First-principles data

Crystal, Space group, experiment, Theory, Compression modulus [GPa]
orthorhombic SnZnNbTi, #47, -, r2SCAN, 134
In32P31O, P-43m, -, r2SCAN+rVV10, 70
tetragonal AlPt2CaSi, #129, -, PET-MAD-S 1.6 (machine-learned potential), 109
LaTlSeTe, R3m, -, HSE06, 30
orthorhombic Ti3CBi, #63, -, r2SCAN, 120
trigonal Zn5Hg2MgSe8, #156, -, PET-OMAD-S+D3(BJ) (machine-learned potential), 61
triclinic Re2Cr5Sc4O28, #1, -, r2SCAN+rVV10, 16
La2Rh3IrSb4, P-4m2, -, r2SCAN, 125
triclinic GdSi23O47F, #1, -, r2SCAN, 40
orthorhombic RuCa2H4, #63, -, r2SCAN, 49
monoclinic Au2Ag4Ba3, #12, -, r2SCAN, 42
rock-salt AgBr, #225, "bulk modulus = 40.5 GPa (rock salt, single crystal, 300 K, adiabatic, from single-crystal elastic constants, ultrasonic pulse)", r2SCAN, 45